Al5Rh (space group R-3c) | MACE-MPA-0 (machine-learned potential) | unit cell volume (hexagonal axes) 537.6 Å³ | number of atoms in the cell 36 | volume per atom 14.93 Å³
NbHfSi2As2 (space group P4mm) | GGA-PBEsol | unit cell volume 99.10 Å³ | number of atoms in the cell 6
Pt2Sr3Ge2 (space group Immm) | r²SCAN | unit cell volume 371.3 Å³ | number of formula units Z 2
SrZn7O8 (space group P3m1) | HSE06 | unit cell volume (16 atoms) 205.8 Å³
Ca3SiS (space group P3m1) | WC | unit cell volume (Z = 1) 136.3 Å³
Zn3S2O11Te (space group P1) | r²SCAN | unit cell volume (17 atoms) 221.5 Å³ | volume per atom 13.03 Å³
C7H10FN3O3S (space group P-1) | r2SCAN+rVV10 | unit cell volume 480.5 Å³ | number of atoms in the cell 50
Ga2ZnGeN4 (space group Pmn2_1) | r²SCAN | unit cell volume 182.6 Å³ | number of atoms in the cell 16
GeRu2O6 (space group P2/c) | r²SCAN | unit cell volume (36 atoms) 365.4 Å³ | volume per atom 10.15 Å³
zinc-blende Si0.5Ge0.5 | PBEsol+D3(BJ) | unit cell volume 166.0 Å³ | number of atoms in the cell 8
RbCuCr2O8 (space group C2/m) | r²SCAN | unit cell volume (Z = 2) 362.9 Å³ | volume per atom 15.12 Å³
Bi2Sb (space group C2/m) | MACE-MPA-0 (machine-learned potential) | unit cell volume 426.0 Å³ | number of atoms in the cell 12
NaOsF6 (space group R-3m) | r2SCAN+D3(BJ) | unit cell volume (hexagonal axes, Z = 3) 317.9 Å³ | volume per atom 13.24 Å³
As (space group Pm-3m) | rev-vdW-DF2 (remark: doubtful: two programs disagree under rev-vdW-DF2) | unit cell volume 20.44 Å³ | number of atoms in the cell 1 | volume per atom 20.44 Å³
GaAlAs2 (space group P3m1) | LAK | unit cell volume 190.0 Å³ | number of atoms in the cell 8
TiZrCaSrO6 (space group F-43m) | GGA-PBE | unit cell volume 522.1 Å³ | number of formula units Z 4
tetragonal Na3SbS4 (space group P-421c) | rev-vdW-DF2 | unit cell volume 368.6 Å³ | number of formula units Z 2 | volume per atom 23.04 Å³
GaPO2Se2 (space group P1) | GGA-PBEsol | unit cell volume (6 atoms) 125.0 Å³ | volume per atom 20.84 Å³
Zr6Ga2O (space group Fm-3m) | r²SCAN | unit cell volume 681.1 Å³ | number of formula units Z 4 | volume per atom 18.92 Å³
Rb4LiH5 (space group R-3m) | r2SCAN-L | unit cell volume (hexagonal axes) 665.9 Å³ | number of formula units Z 3
Hf7SrO15 (space group P-1) | r²SCAN | unit cell volume (Z = 2) 552.9 Å³ | volume per atom 12.02 Å³
holmium dodecaboride (space group Fm-3m) | PBEsol+U | unit cell volume (52 atoms) 413.0 Å³
K6CSe (space group P-6m2) | GGA-PBEsol | unit cell volume 276.0 Å³ | number of atoms in the cell 8
Co2GeSi (space group P21/c) | GGA-PBE | unit cell volume 199.6 Å³ | number of formula units Z 4